DFT results

r²SCAN+U ΔSCF, scaled to measurement run on Ba4Zr3O10 (I4/mmm, tetragonal) finished: estimated energy of Ce³⁺'s lowest 4f-5d absorption = 3.60 eV
r²SCAN+U ΔSCF, scaled to measurement run on Sr2Ca3Si2N6 (C2/c, monoclinic) finished: estimated energy of Ce³⁺'s lowest 4f-5d absorption = 1.76 eV
r²SCAN+U ΔSCF, scaled to measurement run on BaCa4Si2N6 (C2/c) finished: estimated energy of Ce³⁺'s lowest 4f-5d absorption = 1.79 eV